DFT results

r2SCAN+rVV10 gives CsBaLaCl6 (P-31c) an E_above_hull of 125 meV/atom, an atomization energy per atom of 4.38 eV atom⁻¹ and a calculated density of 2.93 g/cm³.

DFT-HSE06 gives Sr6BiSb2P (P21/c) a computed min. direct gap of 1.20 eV, a computed band gap in the presence of spin-orbit coupling of 0.97 eV and a computed minimum vertical band gap in the presence of SOC of 1.02 eV.

r2SCAN + spin-orbit coupling gives electrons in BiAuSeS (R3m) (remark: The undoped crystal's own electrons and holes change the coefficient by 10 μV/K or more up to 10¹⁹ per cm³ at 600 K and up to 10¹⁹ at 900 K, and the second set's often at heavier doping and lower temperature too. Those values hang on the gap, and on giving electrons and holes the same relaxation time. r2SCAN usually makes a gap too narrow. HSE06 gives these bands a gap of 0.71 eV) a S at carrier concentration 1e+18 cm⁻³ and T = 300 K of -342 μV K⁻¹, a S at carrier concentration 1e+19 cm⁻³ and T = 300 K of -162 μV K⁻¹ and a S at carrier concentration 1e+20 cm⁻³ and T = 300 K of -54 μV K⁻¹.

DFT-r2SCAN gives YRhCu (Cmcm) a reflectivity at 450 nm of 54 %, a reflectivity at 550 nm of 53 %, a reflectivity at 633 nm of 52 % and a reflectivity at 650 nm of 53 %.